Q: What does AM05 give for strontium titanium niobium oxide (Sr2TiNbO6) in No. 87?
A: The cell volume V (Z = 2) is 249.0 Å³.

Q: What does DFT (r2SCAN) give for the Nb-Cr-Mn compound Nb2CrMn in No. 225?
A: The cell volume V (16 atoms) is 230.5 Å³ and the volume per atom is 14.40 Å³.